Computed values

At the r²SCAN+U+rVV10 level, CsTiBr3 in C2/m, monoclinic shows a volume of the unit cell (20 atoms) of 645.2 Å³.
At the r²SCAN+rVV10 level, K3VO4 in I-42m shows a unit cell volume (16 atoms) of 289.9 Å³.
According to hybrid DFT (HSE06), Mg2Sc2Cd3Zn in P-4m2 has a unit-cell volume (8 atoms) of 163.5 Å³.
According to DFT (r2SCAN), RhIn2 in P4/mmm, tetragonal has a cell volume V (Z = 1) of 63.56 Å³.
According to DFT-PBEsol, Mn2Pt3 in I4/mmm (remark: not the ground state) has a cell volume V of 143.9 Å³ and a number of atoms in the cell of 10.
According to DFT (LDA), Co in Cmcm has a cell volume V of 41.65 Å³ and a number of atoms in the cell of 4.
At the WC level, simple cubic bismuth shows a unit cell volume of 33.58 Å³, a number of atoms in the cell of 1 and a volume per atom of 33.58 Å³.
According to DFT-PBEsol, Fe5Co2MnNi2 in P4/mmm, tetragonal has a cell volume V (10 atoms) of 109.4 Å³.
At the DFT (r2SCAN) level, MgZn3SSe3 in Cm, monoclinic shows a cell volume of 364.4 Å³ and a number of formula units Z of 2.
At the optB88-vdW level, GaAlIn2NAs3 in Pmm2, orthorhombic shows a volume of the unit cell (Z = 1) of 184.5 Å³.
At the hybrid DFT (HSE06) level, TaSi in Cmcm shows a volume of the unit cell (8 atoms) of 120.8 Å³ and a volume per atom of 15.10 Å³.
According to DFT (r2SCAN), Nb2WSiGe5 in C2, monoclinic has a cell volume V (18 atoms) of 279.0 Å³.
According to HSE06+D3, Te2P2Se in R-3m, rhombohedral has a unit cell volume (hexagonal axes, 15 atoms) of 354.1 Å³.
At the DFT-PBE level, Cr3Si in Pm-3n shows a unit-cell volume of 91.77 Å³ and a number of atoms in the cell of 8.
At the vdW-DF-cx level, CuAu-ordered copper aluminum diselenide shows a volume of the conventional unit cell of 85.22 Å³ and a number of atoms in the cell of 4.
According to PET-OMAD-S (machine-learned potential), LiH in Fm-3m has a unit cell volume (8 atoms) of 62.40 Å³.
At the r²SCAN+rVV10 level, Ni6Zn2N in Fm-3m, cubic shows a unit-cell volume (Z = 4) of 374.2 Å³ and a volume per atom of 10.39 Å³.
At the SevenNet-0 (machine-learned potential) level, Sn2SiGeO8 in I-4m2, tetragonal shows a unit cell volume of 276.2 Å³ and a number of atoms in the cell of 24.
According to r²SCAN+rVV10, CdCo3S4 in P3m1 has a conventional cell volume (8 atoms) of 156.3 Å³.
According to DFT (r2SCAN), LaSc2Au3 in P4/mmm has a cell volume V (6 atoms) of 128.8 Å³.
At the DFT-PBEsol level, Sc2MnRu3 in P-3m1 shows a conventional cell volume (Z = 1) of 88.36 Å³.
According to PET-OMat-S (machine-learned potential), GaB4As3PSb in P1, triclinic has a unit cell volume (Z = 1) of 159.6 Å³.
At the r²SCAN+U+rVV10 level, CaFe2O4 in Fd-3m shows a unit cell volume of 677.6 Å³ and a number of atoms in the cell of 56.
At the DFT (r2SCAN) level, NpGe3 in P4/mmm, tetragonal shows a cell volume (Z = 1) of 77.44 Å³ and a volume per atom of 19.36 Å³.